Computed values

Calculations on PtSiS (P2_13) (temperature: 900, bands: hse06, carriers: holes, doping: 19) with AMSET without the carriers' screening of phonons (r²SCAN's bands fitted to HSE06's, with spin-orbit coupling) yield a ratio of POP to total scattering rate for holes in the pristine crystal at T = 900 K of 89 %, an intrinsic hole–polar-phonon scattering rate at 900 K of 49.9 per ps and a thermoelectric power from AMSET for 10¹⁹ holes/cm³ at 900 K of 497 μV/K.